Calculated properties

Sc2Zn3Ge [R-3m, rhombohedral] | OFR2 | volume of the unit cell (hexagonal axes): 295.2 Å³ | number of atoms in the cell: 18 | volume per atom: 16.40 Å³
FrEuCl3 [I4/mcm] | r2SCAN+rVV10 | volume of the unit cell: 692.8 Å³ | number of formula units Z: 4
Mg5ZnBi4 [P3m1] | HSE06+D3 | volume of the unit cell: 253.9 Å³ | number of formula units Z: 1
AgMnRuBr6 [P312, trigonal] | r2SCAN+U+rVV10 | volume of the unit cell: 240.6 Å³ | number of atoms in the cell: 9
I4O10 [P-1, triclinic] | r2SCAN+rVV10 | volume of the unit cell (14 atoms): 231.3 Å³ | volume per atom: 16.52 Å³
Hg3Se2Cl2 [I213, cubic] | DFT (PBEsol) | volume of the unit cell: 748.4 Å³ | number of formula units Z: 4 | volume per atom: 26.73 Å³
GaSb [Fm-3m] | PET-MAD-S 1.6 (machine-learned potential) | volume of the unit cell (8 atoms): 189.1 Å³
delta′-NbN [P63/mmc] | optB88-vdW | volume of the unit cell (4 atoms): 43.12 Å³ | volume per atom: 10.78 Å³
La4N2O3 [C2/m, monoclinic] | MACE-MPA-0 (machine-learned potential) | volume of the unit cell: 348.8 Å³ | number of atoms in the cell: 18
Ca3Zn [Cmcm, orthorhombic] | DFT (r2SCAN) | volume of the unit cell (Z = 4): 548.2 Å³
Hf4GeSn3 [P-43m, cubic] | DFT (r2SCAN) | volume of the unit cell (8 atoms): 263.8 Å³
HfZrIr2As2 [P-4m2, tetragonal] | DFT (r2SCAN) | volume of the unit cell: 114.1 Å³ | number of formula units Z: 1